Calculated properties

We ran DFT-r2SCAN on Ni8Al2Sb (space group C2/m) and found that its mean Ni Bader volume is 12.7 Å^3, its mean Al Bader volume is 5.4 Å^3 and its mean Sb Bader volume is 16.2 Å^3.
When AuTeSe4 (space group C2/m) is calculated with r2SCAN+rVV10, the mean Au Bader volume is 23.4 Å^3, the mean Te Bader volume is 29.3 Å^3 and the mean Se Bader volume is 25.4 Å^3.
When FrAgHfTe3 (space group P21/m) is calculated with r2SCAN+rVV10, the mean Fr Bader volume is 43.1 Å^3, the mean Ag Bader volume is 21.4 Å^3, the mean Hf Bader volume is 15.1 Å^3 and the mean Te Bader volume is 42.0 Å^3.
When Y5AsTe4 (space group I4/mmm) is calculated with r2SCAN+rVV10, the mean Y Bader volume is 17.2 Å^3, the mean As Bader volume is 36.0 Å^3 and the mean Te Bader volume is 39.7 Å^3.